compound & space group & theory & result \\
\hline
Ti2Ru3RhAl2 & I-4m2, No. 119 & HSE06 & cell volume (Z = 2) 218.5 Å³ \\
GaAl2S3 & C2/m, No. 12 & r2SCAN+D3(BJ) & cell volume 524.8 Å³; number of formula units Z 4 \\
Zr6Fe8Co14Al & Fm-3m & r2SCAN & cell volume V (Z = 4) 1575 Å³ \\
Mo2Pd & C2/m, No. 12 & r2SCAN & conventional cell volume (Z = 4) 184.8 Å³; volume per atom 15.40 Å³ \\
(NH4)2NaRh(NO2)6 & Fm-3, No. 202 & r2SCAN & unit cell volume 1160 Å³; number of atoms in the cell 120; volume per atom 9.670 Å³ \\
Cd2SSe & C2 & LDA & cell volume V 829.1 Å³; number of formula units Z 8; volume per atom 25.91 Å³ \\
InCl3 & C2/m & r2SCAN & unit-cell volume (Z = 4) 449.4 Å³ \\
Ti4Ge2SnPb & P2/m, No. 10 & r2SCAN & unit-cell volume (8 atoms) 156.8 Å³ \\